{"formula": "Na20Sr6P3", "sg": "P-3", "xc": "r2SCAN meta-GGA", "mass per unit volume [g/cm^3]": 1.56, "energy relative to competing phases [meV atom⁻¹]": 15, "cohesive energy per atom [eV per atom]": 1.78, "N(EF) [per eV per atom]": 0.45}
{"formula": "K3Br2Cl", "sg": "I4/mmm", "xc": "r2SCAN meta-GGA", "mass per unit volume [g/cm^3]": 2.51, "energy relative to competing phases [meV atom⁻¹]": 6, "cohesive energy per atom [eV per atom]": 3.15}